Computed values

| compound | symmetry | method | electronic density of states at the Fermi level N(E_F) [per eV per atom] |
|---|---|---|---|
| Ni₃RhB₂ | C2/m | r²SCAN | 0.39 |
| Au₇Sn | C2/m | r²SCAN | 0.30 |
| Au₂SnSb | P4/mmm | r²SCAN | 0.44 |
| Ca2Pt3Ge | R-3m | r²SCAN | 0.45 |
| AgSb2 | P-3m1 | r²SCAN+rVV10 | 0.38 |
| Cr₂Rh₃Zn | Pmmm | r²SCAN | 0.83 |
| Ca₃Ag₉Ga₂ | Immm | r²SCAN | 0.35 |
| DyTiSi | P4/nmm | r²SCAN | 0.41 |
| Fe₄NiPd₁₅ | P4/mmm | r²SCAN | 0.64 |
| V₆GaSn | Pm3̄ | r²SCAN | 0.83 |
| shandite Ni₃Pb₂S₂ | - | r²SCAN | 0.46 |
| La₃Mg₄In₄ | Immm | r²SCAN | 0.32 |
| Sr2Ir3Sb4 | Fmmm | r²SCAN | 0.55 |
| Ti₂CuIn | I4/mmm | r²SCAN | 0.40 |
| Sc₄Ni₂IrCu | R3̄m | r²SCAN | 0.56 |
| CuIn₂Se₂S₂ | C2 | r²SCAN+rVV10 | 0.68 |
| SrCa2Cu9 | R-3m | r²SCAN | 0.41 |
| Y₃Mg₃CuAgAl | P6̄ | r²SCAN | 0.72 |
| La₃Mn₂C₆ | P6₃/m | r²SCAN | 0.041 |
| Ca₇In₁₀ | R3̄m | r²SCAN | 0.41 |
| Ce₄O₄S₃ | Pbam | r²SCAN | 1.19 |
| PtTi₄S₈ | C2/m | r²SCAN | 0.24 |
| La₄NiRh | P2₁/m | r²SCAN | 1.10 |
| Mo₂CoNi | Pmmm | r²SCAN | 0.71 |